Simulation summary

| compound | symmetry | functional | result |
|---|---|---|---|
| HfTa₂AlC₄ | P1, no. 1 | DFT (PBEsol) | unit cell volume (16 atoms) 175.4 Å³ |
| Sr₂YTaO₆ | I4/m, no. 87 | DFT (PBE) | unit cell volume (20 atoms) 288.4 Å³ |
| Mg₂CdSe₃ | Cc, no. 9 | PBE0 | unit cell volume 651.6 Å³; number of atoms in the cell 24; volume per atom 27.15 Å³ |
| YPt₅Sb | R3̄m, no. 166 | r2SCAN meta-GGA | unit cell volume (hexagonal axes) 764.4 Å³; number of formula units Z 6; volume per atom 18.20 Å³ |
| Ge4Te3S | R-3m | r2SCAN+rVV10 | unit cell volume (hexagonal axes) 1290 Å³; number of formula units Z 6; volume per atom 26.87 Å³ |
| chalcopyrite MgGeAs₂ | - | N12 | unit cell volume (16 atoms) 387.5 Å³; volume per atom 24.22 Å³ |
| FeSi-type AlPt | - | PET-OMAD-S (machine-learned potential) | unit cell volume 115.2 Å³; number of formula units Z 4 |
| NaPd2GaO6 | Cmcm | r2SCAN meta-GGA | unit cell volume 527.6 Å³; number of atoms in the cell 40 |
| Sc₂TiCo₅B₂ | P4/mbm, no. 127 | r2SCAN meta-GGA | unit cell volume 228.0 Å³; number of formula units Z 2; volume per atom 11.40 Å³ |
| NbWC₂ | P6̄m2, no. 187 | DFT (PBEsol) | unit cell volume 86.19 Å³; number of atoms in the cell 8 |
| TiMoN₂ | P3̄m1, no. 164 | MACE-MPA-0 (machine-learned potential) | unit cell volume (Z = 4) 158.0 Å³ |
| CsSr₂AsI₂ | P6̄m2, no. 187 | DFT (PBE) | unit cell volume 255.5 Å³; number of atoms in the cell 6 |
| ScTaCo₄Sn₂ | P4/mmm, no. 123 | r2SCAN meta-GGA | unit cell volume (8 atoms) 117.1 Å³ |
| NiCo | Pm3̄m, no. 221 | MEAM (force field) | unit cell volume (2 atoms) 22.09 Å³ |
| TaMo₂ReS₈ | P2/m, no. 10 | DFT-LDA | unit cell volume (Z = 1) 199.7 Å³ |
| GaAlSTeSe | P1, no. 1 | PET-OMAD-S (machine-learned potential) | unit cell volume (10 atoms) 259.0 Å³ |
| K₂HgIn₂O₅ | P1̄, no. 2 | r2SCAN meta-GGA | unit cell volume 308.8 Å³; number of atoms in the cell 20 |
| CuNbBr₃Cl₃ | R3, no. 146 | r2SCAN meta-GGA | unit cell volume (hexagonal axes, 24 atoms) 689.3 Å³; volume per atom 28.72 Å³ |
| ZrAuCd₂ | P4/mmm, no. 123 | OFR2 | unit cell volume (4 atoms) 78.98 Å³; volume per atom 19.75 Å³ |
| TaNi₂ | P6/mmm, no. 191 | MACE-MPA-0 (machine-learned potential) | unit cell volume (Z = 1) 39.41 Å³; volume per atom 13.14 Å³ |
| CaTa2O4 | Pbcm | r2SCAN meta-GGA | unit cell volume 350.6 Å³; number of formula units Z 4 |
| Cs₅AsP₄S₁₂ | P4₂/m, no. 84 | r2SCAN+rVV10 | unit cell volume 1304 Å³; number of formula units Z 2 |
| LaNbO4 | I41/a | r2SCAN meta-GGA | unit cell volume 339.8 Å³; number of atoms in the cell 24 |
| Na₃Ho₃TeS₈ | R3̄m, no. 166 | r2SCAN meta-GGA | unit cell volume (hexagonal axes) 1069 Å³; number of atoms in the cell 45; volume per atom 23.75 Å³ |
| Cs2KRbMg2Cd2Sb4 | Fmm2 | PBEsol+D3(BJ) | unit cell volume (48 atoms) 1525 Å³ |
| Au₄Ag₄Sn | I4/mmm, no. 139 | DFT (PBEsol) | unit cell volume (Z = 2) 313.6 Å³ |
| BaTaO3 | Pm-3m | DFT (PBEsol) | unit cell volume 67.43 Å³; number of formula units Z 1 |
| NaTl₈YTe₆ | I4/m, no. 87 | r2SCAN+rVV10 | unit cell volume (Z = 2) 1015 Å³ |
| ZrTi₃N₄O₂ | Cm, no. 8 | DFT (PBEsol) | unit cell volume 227.4 Å³; number of atoms in the cell 20 |
| Li₂IrGa | F4̄3m, no. 216 | vdW-DF2 | unit cell volume 231.0 Å³; number of formula units Z 4 |
| Ni4GeSn | P-6m2 | r2SCAN meta-GGA | unit cell volume (6 atoms) 75.74 Å³; volume per atom 12.62 Å³ |
| LaRhBN | P4/nmm, no. 129 | MACE-MPA-0 (machine-learned potential) | unit cell volume (Z = 2) 112.0 Å³ |